HSE06 gives Ag₆SeS₂ in C2/m, no. 12 a calculated minimum vertical gap between the valence and conduction bands of 1.02 eV and a calculated band-gap energy (incl. SOC) of 0.71 eV.

PBEsol gives Mo substituting for Ge in A15 V3Ge in Pm-3n (1 in 8) a substitution energy of 1.20 eV.

PBEsol predicts that LaLu₅IrTe₂ in Amm2, no. 38 has a crystallographic density D_x of 10.73 g cm⁻³, a mean nearest-neighbour distance of 2.932 Å, a lattice parameter a of 3.850 Å, a lattice constant b of 14.67 Å, a lattice parameter c of 8.007 Å and a mean La–neighbor distance (2 nearest neighbors) of 2.996 Å.

r²SCAN predicts that Cu₂ZrTe₂Se in C2/m, no. 12 has a stiffness matrix element C46 of 1.8 GPa.